DFT results

Zr4AuIn3 (No. 123) was studied in r2SCAN meta-GGA (remark: doubtful: the k-mesh, or the interpolation on it, may be too coarse), where its EPC constant λ equals 0.382.